Computed values

Compound, Symmetry, Method, Result
Ca4RhAu, C2/c, r2SCAN, ΔE_hull 0.0 meV atom⁻¹; cohesion energy 3.39 eV atom⁻¹; Fermi-level density of states 0.52 per eV per atom; unenhanced Sommerfeld coefficient γ 7.26 mJ/(mol K²); crystal density 4.50 g/cc; heat of formation with spin-orbit effects included -0.523 eV atom⁻¹
Ag3In with Bi on 2 of 5 In sites, -, r2SCAN, volume change relative to the constituent elements -6.58 %; heat of formation (ΔH_form) 0.0217 eV/atom; energy above competing phases 0.0490 eV/atom
ZnTi2O2(PO4)2, Fdd2, r2SCAN, C_v(50 K) 40 J/(mol K); C_v(100 K) 104 J/(mol K); C_v(200 K) 195 J/(mol K); C_v(298 K) 250 J/(mol K); C_v(600 K) 327 J/(mol K); C_v(1000 K) 356 J/(mol K)
Sc2PdAu, P4/mmm, r2SCAN, ΔE_hull 8 meV atom⁻¹; cohesion energy 4.77 eV atom⁻¹; Fermi-level density of states 0.65 per eV per atom; unenhanced Sommerfeld coefficient γ 6.16 mJ/(mol K²); crystal density 8.76 g/cc; heat of formation with spin-orbit effects included -0.894 eV atom⁻¹
Rh5Co, P-3m1, PBEsol+DMFT, electronic specific-heat coefficient γ 35.916 mJ/(mol K²)
Y(ClO4)3, P6_3/m, r2SCAN, vibrational entropy at 50 K 37 J/(mol K); vibrational entropy at 100 K 104 J/(mol K); vibrational entropy at 200 K 218 J/(mol K); vibrational entropy at 298 K 307 J/(mol K); vibrational entropy at 600 K 515 J/(mol K); vibrational entropy at 1000 K 699 J/(mol K)
Ti11Fe4Zn9, Cmmm, r2SCAN, ΔE_hull 48 meV atom⁻¹; cohesion energy 3.69 eV atom⁻¹; Fermi-level density of states 0.59 per eV per atom; unenhanced Sommerfeld coefficient γ 33.6 mJ/(mol K²); crystal density 6.28 g/cc
NaAgCu2Se2, P-3m1, r2SCAN, ΔE_hull 42 meV atom⁻¹; cohesion energy 3.23 eV atom⁻¹; Fermi-level density of states 0.007 per eV per atom; unenhanced Sommerfeld coefficient γ 0.102 mJ/(mol K²); crystal density 6.11 g/cc
HfCoNiAl, F-43m, r2SCAN, ΔE_hull 3 meV atom⁻¹; cohesion energy 5.43 eV atom⁻¹; Fermi-level density of states 0.20 per eV per atom; unenhanced Sommerfeld coefficient γ 1.88 mJ/(mol K²); crystal density 9.65 g/cc; heat of formation with spin-orbit effects included -0.602 eV atom⁻¹
Cu2CoSe4, C2/m, r2SCAN, ΔE_hull 126 meV atom⁻¹; cohesion energy 3.37 eV atom⁻¹; Fermi-level density of states 0.44 per eV per atom; unenhanced Sommerfeld coefficient γ 7.21 mJ/(mol K²); crystal density 7.00 g/cc
Nb7Fe6B8, P6/m, r2SCAN, ΔE_hull 65 meV atom⁻¹; cohesion energy 6.37 eV atom⁻¹; Fermi-level density of states 0.31 per eV per atom; unenhanced Sommerfeld coefficient γ 15.3 mJ/(mol K²); crystal density 7.78 g/cc
LaAl(PO4)2, P-3, r2SCAN, C_v(50 K) 28 J/(mol K); C_v(100 K) 74 J/(mol K); C_v(200 K) 145 J/(mol K); C_v(298 K) 191 J/(mol K); C_v(600 K) 257 J/(mol K); C_v(1000 K) 282 J/(mol K)